DFT results

CdNbNi2 in P4/mmm by PBEsol => unit cell volume (4 atoms) 56.59 Å³